At the r²SCAN+rVV10 level, P6/mmm SrPd5(11-21) on 4H SiC(10-10) shows a shortest distance across of 2.11 Å and an interface dipole of -1.46 eV.
According to HSE06, Ta₇Te₁₂ (C2/m) has a sizes of the largest moments within atomic spheres (Ta) of 0.90 μB.
According to dielectric-dependent PBE0, a Dy₀.₈Si₀.₂O₁.₆/GaN gate stack (remark: a learned potential made the glass; 4f levels left out) has a calculated insulator gap of 6.121 eV.
At the HSE06 level, S on Si's site in Ca2SiS4 (Pnma) shows a transition level above valence band (+2/+1) of 1.00 eV, a transition level below conduction band (+2/+1) of 3.25 eV, a transition level above valence band (+1/0) of 1.28 eV, a transition level below conduction band (+1/0) of 2.98 eV, a transition level above valence band (0/-1) of 2.30 eV and a transition level below conduction band (0/-1) of 1.95 eV.
At the r2SCAN level, In2AlBN4 (I-4) (-1% uniaxial strain along [110]) shows a lattice constant c of 8.574 Å, a density of 6.034 g/cm³, a mean distance to the nearest neighbour of 1.786 Å, a shortest distance from In to its first shell of neighbours of 2.147 Å, a longest distance from In to its first shell of neighbours of 2.193 Å and a mean transverse strain of 0.302 %.
At the r²SCAN + spin-orbit coupling level, holes in NaHF2 (R-3m) (remark: The holes are so heavy that they may hop rather than move in bands, which the calculation assumes) shows a Seebeck coefficient at 300 K (doping 1e+18 per cm³) of 838 μV/K, a Seebeck coefficient at 300 K (doping 1e+19 per cm³) of 640 μV/K, a Seebeck coefficient at 300 K (doping 1e+20 per cm³) of 444 μV/K and a Seebeck coefficient at 300 K (doping 1e+21 per cm³) of 261 μV/K.
According to r2SCAN, ZnGa₃ON₃ (P1) has an electron mass (at 14° from [1−11]) of 0.19 m_e and an electron mass (across that direction) of 0.18 m_e.
At the HSE06 level, cubic Laves phase ZrCo₂ (+1.6% strain applied along the [001] axis) shows a density of states within about 0.2 eV of the Fermi level of 0.865 states/eV per atom.